Calculated properties

When AgPt(SO4)2 (C2/m) is calculated with r2SCAN shifted to the HSE06 gap, the computed absorption threshold measured from the band-gap energy is 0.22 eV, the optical absorption edge at 10 μm⁻¹ (direct transitions only) is 2.72 eV, the direct optical absorption coefficient α at λ = 589 nm is 0.00 per μm and the ideal PCE at 0.5 μm absorber thickness (direct transitions only) is 8.3 %. When AgPaSe3 (C2/m) is calculated with r2SCAN+rVV10 shifted to the HSE06 gap, the computed absorption threshold measured from the band-gap energy is 0.01 eV, the optical absorption edge at 10 μm⁻¹ (direct transitions only) is 1.94 eV, the direct optical absorption coefficient α at λ = 589 nm is 17 per μm and the ideal PCE at 0.5 μm absorber thickness (direct transitions only) is 27.1 %. We ran r2SCAN+rVV10 shifted to the HSE06 gap on PbSb2Te4 (R-3m) and found that its computed absorption threshold measured from the band-gap energy is 0.23 eV, its optical absorption edge at 10 μm⁻¹ (direct transitions only) is 1.21 eV, its direct optical absorption coefficient α at λ = 589 nm is 120 per μm and its ideal PCE at 0.5 μm absorber thickness (direct transitions only) is 17.2 %. We ran r2SCAN+U shifted to the HSE06 gap on Cs2WF6 (P-3m1) and found that its computed absorption threshold measured from the band-gap energy is 3.95 eV, its optical absorption edge at 10 μm⁻¹ (direct transitions only) is 6.38 eV, its direct optical absorption coefficient α at λ = 589 nm is 0.14 per μm and its ideal PCE at 0.5 μm absorber thickness (direct transitions only) is 0.8 %. When NaLi2PaS4 (P2/m) is calculated with r2SCAN shifted to the HSE06 gap, the computed absorption threshold measured from the band-gap energy is 0.24 eV, the optical absorption edge at 10 μm⁻¹ (direct transitions only) is 3.07 eV, the direct optical absorption coefficient α at λ = 589 nm is 0.00 per μm and the ideal PCE at 0.5 μm absorber thickness (direct transitions only) is 6.4 %. We ran r2SCAN+U shifted to the HSE06 gap on Sr2YMoO6 (C2/m) and found that its computed absorption threshold measured from the band-gap energy is 1.74 eV, its optical absorption edge at 10 μm⁻¹ (direct transitions only) is 3.29 eV, its direct optical absorption coefficient α at λ = 589 nm is 0.51 per μm and its ideal PCE at 0.5 μm absorber thickness (direct transitions only) is 8.5 %. When chalcopyrite magnesium silicon arsenide is calculated with r2SCAN shifted to the HSE06 gap, the computed absorption threshold measured from the band-gap energy is 0.77 eV, the optical absorption edge at 10 μm⁻¹ (direct transitions only) is 2.93 eV, the direct optical absorption coefficient α at λ = 589 nm is 0.0071 per μm and the ideal PCE at 0.5 μm absorber thickness (direct transitions only) is 7.5 %. When LiGdMnO3 (Cmcm) is calculated with r2SCAN+U shifted to the HSE06 gap, the computed absorption threshold measured from the band-gap energy is 1.92 eV, the optical absorption edge at 10 μm⁻¹ (direct transitions only) is 4.89 eV, the direct optical absorption coefficient α at λ = 589 nm is 0.010 per μm and the ideal PCE at 0.5 μm absorber thickness (direct transitions only) is 2.0 %. We ran r2SCAN+rVV10 shifted to the HSE06 gap on RbLiCdSe2 (I-4m2) and found that its computed absorption threshold measured from the band-gap energy is 0.10 eV, its optical absorption edge at 10 μm⁻¹ (direct transitions only) is 3.52 eV, its direct optical absorption coefficient α at λ = 589 nm is 0.00 per μm and its ideal PCE at 0.5 μm absorber thickness (direct transitions only) is 11.1 %. We ran r2SCAN shifted to the HSE06 gap on YAgOSe (P4/nmm) and found that its computed absorption threshold measured from the band-gap energy is 0.04 eV, its optical absorption edge at 10 μm⁻¹ (direct transitions only) is 2.97 eV, its direct optical absorption coefficient α at λ = 589 nm is 1.6 per μm and its ideal PCE at 0.5 μm absorber thickness (direct transitions only) is 20.6 %. When K4NpS5 (I4/m) is calculated with r2SCAN+rVV10 shifted to the HSE06 gap, the computed absorption threshold measured from the band-gap energy is 0.27 eV, the optical absorption edge at 10 μm⁻¹ (direct transitions only) is 2.02 eV and the ideal PCE at 0.5 μm absorber thickness (direct transitions only) is 23.7 %. When Li5AtCl4 (P3m1) is calculated with r2SCAN shifted to the HSE06 gap+SOC, the computed absorption threshold measured from the band-gap energy is 1.75 eV, the optical absorption edge at 10 μm⁻¹ (direct transitions only) is 5.21 eV, the direct optical absorption coefficient α at λ = 589 nm is 0.00 per μm and the ideal PCE at 0.5 μm absorber thickness (direct transitions only) is 3.3 %.